* monoclinic Au$_{2}$Ca$_{3}$Ga$_{4}$ [C2/m], (20$\bar{1}$) surface plane, terminated by half a layer of Ca, with Au beneath: r2SCAN meta-GGA direction-averaged surface stress (tensile positive) 0.0 N/m
* orthorhombic AlHf$_{2}$Si$_{2}$ [Immm], (011) surface plane, terminated by half a layer of Al, with HfSi beneath: r2SCAN meta-GGA direction-averaged surface stress (tensile positive) 1.7 N/m